Computed values

## Sc₃IrO₆ (R3̄)
r²SCAN+rVV10 results
modulus of rigidity (G): 63 GPa
Young modulus: 172 GPa

## RbSb₂ (C2/m), (001)-oriented surface, terminated by Sb over Rb, from the bulk band edges
HSE06 results
VBM depth below vacuum: 3.58 eV

## TbTe₃ (Cmcm)
r²SCAN+rVV10 results
Tb 5d electron count per atom (filled states): 2.1
Te 5s electron count per atom (filled states): 1.8
centroid of the occupied Te 5s PDOS (E_F = 0): -11.16 eV
Te 5p electron count per atom (filled states): 4.2
centroid of the occupied Te 5p PDOS (E_F = 0): -2.79 eV

## Ca3Sn4Te8 (C2/m)
r²SCAN+rVV10 results
centroid of the occupied Te 5p PDOS (E_F = 0): -2.28 eV

## GaSCl (R3m)
r²SCAN+rVV10 results
exfoliation energy (E_exf): 16.0 meV Å⁻²

## ScNiC (P4₂/mmc)
r2SCAN results
worst-axis ρ_0λ: 173 ×10⁻¹⁶ Ω m²

## Pnma CuSbS2(001) on I4/mmm Sr2ZnN2(001)
r²SCAN+rVV10 results
interfacial work of separation: 1.13 J m⁻²
d_min (film–substrate): 1.87 Å
interface dipole barrier: 2.94 eV

## SrPd7Sn2P2 (C2/m), 119Sn Mössbauer spectrum
r2SCAN results
isomer shift (IS) at the Sn site relative to CaSnO₃ or SnO₂: 2.01 mm/s
Sn Mössbauer ΔE_Q: 1.26 mm/s
EFG V_zz (Sn): -15.2 ×10²¹ V/m²
η of the EFG at Sn: 0.02

## C2H4Cl2Pt (P-1)
r²SCAN+rVV10 and r²SCAN results
mean LO phonon frequency ω_LO: 29 meV

## InGeAsS (P3m1)
r2SCAN results
remark: signs depend on the cell's orientation
second-harmonic generation coefficient d33: 68.2 pm/V
second-harmonic generation coefficient d31: 47.0 pm/V
second-harmonic generation coefficient d22: 46.3 pm/V

## CrNbO4 (Pbcn)
r²SCAN+U shifted to the HSE06 gap results
photon energy at which the direct absorption coefficient reaches 1 μm⁻¹: 3.55 eV
calculated onset–gap separation (E_onset − E_gap): 0.18 eV
photon energy at which the direct absorption coefficient reaches 10 μm⁻¹: 3.83 eV
absorption coefficient at 589 nm from direct transitions: 0.00 per μm
theoretical maximum power conversion efficiency of a 0.5 μm thick solar cell from direct absorption: 1.0 %

## K₂MoO₂S₂ (C2/c), mobile holes (h⁺)
r²SCAN+SOC results
(PF/τ)_max (300 K): 12 ×10¹⁰ W/(m K² s)
(PF/τ)_max (600 K): 21 ×10¹⁰ W/(m K² s)
(PF/τ)_max (900 K): 24 ×10¹⁰ W/(m K² s)

## Pd₄BiP (P2₁/m)
r2SCAN results
Pd–P nearest-neighbor distance: 2.30 Å
Pd–Bi nearest-neighbor distance: 2.83 Å

## SrCu₅In₂ (Immm)
r2SCAN results
reflectance at a wavelength of 450 nm: 57 %
reflectance at a wavelength of 550 nm: 74 %
reflectance at a wavelength of 633 nm: 79 %
reflectance at a wavelength of 650 nm: 79 %

## stannite Cu₂CdSiTe₄, +0.5% biaxial strain in the (001) plane
optB88-vdW results
calculated min. direct gap: 0.345 eV

## Mg₄ZnHgAs₄ (P3m1)
HSEsol results
calculated min. direct gap: 0.699 eV
optical transition energy (median): 3.730 eV